First-principles data

Within r²SCAN, TiCuSi2 [P4/nmm] is found to have a nearest neighbours (Cu–Si) of 2.39 Å, a nearest neighbours (Si–Si) of 2.53 Å and a nearest neighbours (Ti–Si) of 2.62 Å. CsFe(SeO3)(SeO4) [R32] was studied in r2SCAN+U, where its nearest neighbours (Se–O) equals 1.62 Å, its nearest neighbours (Fe–O) equals 1.96 Å and its nearest neighbours (Cs–O) equals 3.20 Å. La3P [Pnma] was studied in r2SCAN+rVV10, where its nearest neighbours (La–P) equals 3.07 Å. Within r2SCAN+rVV10, C28H28N2O4 [P-1] is found to have a nearest neighbours (H–O) of 1.01 Å, a nearest neighbours (C–H) of 1.08 Å, a nearest neighbours (C–N) of 1.29 Å, a nearest neighbours (C–O) of 1.34 Å, a nearest neighbours (C–C) of 1.37 Å and a nearest neighbours (O–N) of 1.38 Å.